Within r2SCAN meta-GGA, Co2MnNb (Fm-3m) is found to have a DOS at the Fermi level of 0.48 per eV per atom.